| Formula | Symmetry | Case | Functional | Remark | Result |
|---|---|---|---|---|---|
| Sn4S5 | I4/m | - | HSE06 hybrid DFT | - | theoretical band gap 0.00 eV |
| 2H-TaS2 | P63/mmc | - | r2SCAN+rVV10 | - | barrier to sliding 2.02 meV/Å²; barrier to sliding, at the harder gap if there are two 2.02 meV/Å² |
| orthorhombic BaS$_{3}$ (barium trisulfide) | #18 | - | r2SCAN+rVV10 | - | elastic constant (C11) 65.2 GPa; elastic constant (C12) 19.2 GPa; elastic constant (C13) 16.2 GPa; elastic constant (C22) 73.9 GPa; elastic constant (C23) 16.9 GPa; elastic constant (C33) 75.2 GPa |
| Ac2FePuO8 | P-1 | - | r2SCAN+U | - | electron mass (at 10° from the normal to the ab plane) 1.6 m_e; electron mass (at 14° from [1−10]) 4.7 m_e; electron mass (at 19° from [110]) 5.2 m_e |
| tetragonal ScMg$_{6}$Y | #123 | - | DFT-LDA | - | density of states within about 0.2 eV of the Fermi level 0.949 states/eV per atom |
| orthorhombic AlMoO$_{4}$ | #65 | - | r2SCAN+U | - | mean on site force constant (Al) 262 N/m; mean on site force constant (Mo) 482 N/m; mean on site force constant (O) 255 N/m |
| C14H6Br2O2 | P-1 | - | r2SCAN+rVV10 shifted to the HSE06 gap | - | refractive index at 589 nm (nearly perpendicular to the bc plane) 1.72; refractive index at 589 nm (at 3° from b) 2.27; refractive index at 589 nm (at 20° from c) 2.63 |
| amorphous Hf85Zr9Sc6 oxynitride with 50% N | - | - | r2SCAN+rVV10 | a learned potential made the glass | density 9.42 g/cm³ |
| RhPd3Pt2 | P4/mmm | - | r2SCAN meta-GGA | - | net magnetic moment 0.47 μB/atom |
| triclinic Ba$_{3}$Sb$_{2}$O$_{6}$ | #2 | - | r2SCAN meta-GGA | - | elastic constant (C45) -0.1 GPa; elastic constant (C46) 0.5 GPa; elastic constant (C56) -3.9 GPa |
| amorphous Al77Ge13B10 oxide | - | - | r2SCAN+rVV10 | a learned potential made the glass | density 3.41 g/cm³ |
| hexagonal Ba$_{2}$LaAg$_{6}$ | #191 | - | r2SCAN meta-GGA | - | states at the Fermi level per eV per atom of its element (Ba 5d) 0.88; states at the Fermi level per eV per atom of its element (La 5d) 1.73; states at the Fermi level per eV per atom of its element (La 4f) 0.20; states at the Fermi level per eV per atom of its element (Ag 4d) 0.034 |
| Fm$\bar{3}$m MgSe(100) deposited on R$\bar{3}$m NaRhO$_{2}$(10$\bar{1}$4) | - | - | r2SCAN+rVV10 | - | work of separation 0.93 J/m²; shortest distance across 2.03 Å; interface dipole 0.36 eV |
| triclinic C$_{32}$H$_{24}$N$_{2}$O$_{14}$Rh$_{2}$ | #2 | - | r2SCAN+rVV10 | - | energy above hull 377 meV/atom; cohesive energy 5.13 eV/atom; density 1.82 g/cm³ |
| Te in place of Ge at the interface of GeO2 on Ge(001) | - | 1.55×10¹⁴ per cm² | HSE06 hybrid DFT | energies inside the oxide are probably several eV too high; a lone dopant may differ; an idealized interface; this method failed its lab check | energy relative to the main interface site (in place of Ge, in the interior of Ge) 1.58 eV; energy relative to the main interface site (in place of Ge, in the second atomic layer of Ge) 0.00 eV; energy relative to the main interface site (in place of Ge, in the interior of GeO2) 2.50 eV |
| CuZr2O5 | P21/c | - | r2SCAN meta-GGA | - | volume 11.4 Å³/atom |
| hexagonal V$_{3}$AsTe$_{3}$ | #176 | at 600 K | r2SCAN meta-GGA | - | median free path (heat carriers) 29 nm; median speed (heat carriers) 2.2 km/s; median lifetime (heat carriers) 12 ps |
| cubic HfMn | #221 | - | PBEsol+DMFT at 600 K with a fixed double counting, paramagnetic | - | paramagnet's gap by DMFT 0.0 eV; mass enhancement by DMFT 2.00; electronic heat capacity coefficient γ by DMFT, per formula unit 18.2 mJ/(mol K²); largest instantaneous local moment along one axis by DMFT 2.27 μB; paramagnet's largest lasting local moment along one axis by DMFT 1.20 μB |
| monoclinic C$_{2}$H$_{3}$CuN$_{4}$ | #14 | n-type conduction | HSE06 with spin–orbit coupling | - | Seebeck coefficient at 900 K (doping 1e+18 per cm³) -719 μV/K; Seebeck coefficient at 900 K (doping 1e+19 per cm³) -521 μV/K; Seebeck coefficient at 900 K (doping 1e+20 per cm³) -324 μV/K; Seebeck coefficient at 900 K (doping 1e+21 per cm³) -133 μV/K |
| C3H7ClN6 | C2/m | - | r2SCAN+rVV10 | - | energy above hull 16 meV/atom; cohesive energy 4.43 eV/atom; density 1.67 g/cm³ |
| tetragonal Y$_{10}$Sn$_{4}$C$_{3}$ | #139 | - | r2SCAN meta-GGA | - | band centre from the Fermi level (filled shells, C 2p) -2.53 eV |
| monoclinic SrInNbO$_{5}$ | #15 | - | r2SCAN meta-GGA | - | electrons per atom (filled shells, In 5s) 0.5; band centre from the valence band top (filled shells, In 5s) -4.85 eV; electrons per atom (filled shells, In 5p) 0.7; band centre from the valence band top (filled shells, In 5p) -2.90 eV; electrons per atom (filled shells, Nb 4d) 2.5; band centre from the valence band top (filled shells, Nb 4d) -3.47 eV |
| orthorhombic VB$_{4}$O$_{7}$ | #63 | - | r2SCAN+U | - | rms displacement at 298 K (V, a) 0.055 Å; rms displacement at 298 K (V, b) 0.072 Å; rms displacement at 298 K (V, c) 0.052 Å; rms displacement at 298 K (B, a) 0.057 Å; rms displacement at 298 K (B, b) 0.058 Å; rms displacement at 298 K (B, c) 0.058 Å |
| Ca3MgAg2 | P4/mmm | - | DFT (PBEsol) | - | density of states within about 0.4 eV of the Fermi level 0.734 states/eV per atom |